According to DFT-HSE06, NiFe3Cr2(PO4)6 (space group P1) has a max abs(m) in Fe atomic spheres of 4.00 μB, a max abs(m) in Cr atomic spheres of 2.53 μB, a max abs(m) in Ni atomic spheres of 2.11 μB and a max abs(m) in O atomic spheres of 0.23 μB.
At the r2SCAN+rVV10 level, trigonal LiCaYBr₆ (space group P3̄1c) shows an electron DOS effective mass of 3.4 m0, an effective density of states at the conduction band edge at 300 K of 1.6e+20 cm⁻³, an E_CB2 − E_CB1 of 0.00 eV, a mh* of 1.8 m0, a DOS effective mass m*_DOS (holes) of 2.6 m0 and a VB effective density of states at 300 K of 1e+20 cm⁻³.
According to r2SCAN+rVV10, orthorhombic Zn₂NI (space group Pnma) has a magnetic moment of 0.00 μB per atom.
At the r2SCAN with HSE06 band edges level, a S substitutional on O (S_O) in orthorhombic thallium formate (TlHCO₂) (space group Pnna) (in equilibrium with the phases into which the crystal would decompose) (remark: further charges may be stable) shows a charge-state +1 formation energy (EF at the VB maximum) of 0.07 eV and a charge-state 0 formation energy (EF at the VB maximum) of 0.99 eV.